Calculated properties

BiBa5SbO2 (P4/mmm, no. 123) | r²SCAN+rVV10 | shear modulus G 16.4 GPa | Young's modulus E 43.4 GPa | Poisson coefficient 0.32 | theoretical density 5.77 g/cm3 | bulk modulus 41.1 GPa | universal anisotropy index A^U 2.3
Zn2NiTi3 (P4mm, no. 99) | r²SCAN | shear modulus G 64.5 GPa | Young's modulus E 167 GPa | Poisson coefficient 0.29 | theoretical density 6.29 g/cm3 | bulk modulus 134 GPa | universal anisotropy index A^U 1.7
Ti5CO2N2 (R-3m) | r²SCAN | shear modulus G 147 GPa | Young's modulus E 368 GPa | Poisson coefficient 0.26 | theoretical density 5.30 g/cm3 | bulk modulus 252 GPa | universal anisotropy index A^U 0.18
Y2CuAl8 (P4/mmm) | r²SCAN | shear modulus G 58.1 GPa | Young's modulus E 141 GPa | Poisson coefficient 0.21 | theoretical density 3.78 g/cm3 | bulk modulus 81.8 GPa | universal anisotropy index A^U 0.10